Computed values

When Pt$_3$PdSi$_4$ [Pm] is calculated with PBEsol, the volume of the conventional unit cell is 118.5 Å³ and the number of formula units Z is 1.

We ran r2SCAN+rVV10 on FrH$_4$I$_3$ [C2/m] and found that its unit cell volume (Z = 2) is 506.7 Å³.

When SrGaGeH [P3m1] is calculated with r2SCAN+rVV10, the cell volume V (Z = 1) is 75.56 Å³.

We ran N12 on AuPdIn$_2$ [Pm] and found that its conventional cell volume (Z = 1) is 76.84 Å³ and its volume per atom is 19.21 Å³.

When LiV(PO4)F [P-1] is calculated with r2SCAN+U, the conventional cell volume is 174.6 Å³ and the number of formula units Z is 2.

When Ba$_8$SrIn$_4$N [I4/m] is calculated with r2SCAN, the unit cell volume (Z = 2) is 1158 Å³ and the volume per atom is 41.37 Å³.

When VCr [Imma] is calculated with r2SCAN, the unit cell volume (8 atoms) is 97.26 Å³.

We ran MACE-MPA-0+D3(BJ) (machine-learned potential) on Al2InGaO6 [R3] and found that its volume of the conventional unit cell (hexagonal axes) is 293.5 Å³ and its number of formula units Z is 3.

When zinc-blende BP [F-43m] is calculated with r2SCAN+rVV10, the cell volume V (8 atoms) is 93.01 Å³.

When AgInI$_4$ [R$\bar{3}$m] is calculated with optB88-vdW, the unit cell volume (hexagonal axes) is 1291 Å³ and the number of formula units Z is 6.

We ran SevenNet-l3i5 (machine-learned potential) on Ca$_2$Au$_3$Sb$_3$O$_8$ [R32] and found that its unit cell volume (hexagonal axes) is 728.1 Å³, its number of formula units Z is 3 and its volume per atom is 15.17 Å³.

When HfTiSi [F$\bar{4}$3m] is calculated with PET-OMat-S (machine-learned potential), the unit cell volume (Z = 4) is 248.5 Å³.